GeSe₂ (germanium diselenide) in Fd-3m | r²SCAN | unit-cell volume: 1111 Å³ | number of atoms in the cell: 48
Cr2GaB in P63/mmc | HSE | conventional cell volume: 88.74 Å³ | number of formula units Z: 2 | volume per atom: 11.09 Å³
Zr₂HfS₂Se₄ in P3m1 | rev-vdW-DF2 | unit cell volume: 217.0 Å³ | number of atoms in the cell: 9 | volume per atom: 24.12 Å³
Sr3Si5 in P-62m | r²SCAN | unit cell volume: 203.6 Å³ | number of atoms in the cell: 8
Ba₂CuO₂At in Pmmn | r²SCAN+rVV10 | unit cell volume (12 atoms): 359.2 Å³
Cu₂AgAlS₄ in I-42m | LDA | unit cell volume (Z = 2): 291.2 Å³
Sr₂C₁₂HF in P3m1 | r²SCAN | volume of the unit cell (16 atoms): 182.2 Å³
Ac₂TeSe₂ in P-3m1 | r²SCAN+rVV10 | unit cell volume (Z = 1): 177.6 Å³